First-principles data

Crystal; Space group; Method; Result
Pt4SiGe3; R3; PET-OMat-S (machine-learned potential); unit cell volume (hexagonal axes, 24 atoms) 393.5 Å³
Hf3Zr3S2Se10; Cm; r2SCAN+D3(BJ); "unit cell volume 896.2 Å³; number of atoms in the cell 36; volume per atom 24.89 Å³"
BaPbS2; P21/c; r²SCAN; "cell volume V 499.4 Å³; number of formula units Z 4"
C8H5ClP4; P-1; rVV10; unit cell volume (Z = 2) 504.3 Å³
Cs2Cu2Cd2Se3S; Cm; PET-OMAD-S (machine-learned potential); "cell volume V 556.8 Å³; number of atoms in the cell 20; volume per atom 27.84 Å³"
TaReS4; P-6m2; PBE+D3(BJ); cell volume (6 atoms) 107.3 Å³
Be2EuBaSi2; P-3m1; r²SCAN; "conventional cell volume 131.8 Å³; number of atoms in the cell 6"
TiFe2Si3; Cmmm; r²SCAN; conventional cell volume (Z = 2) 166.3 Å³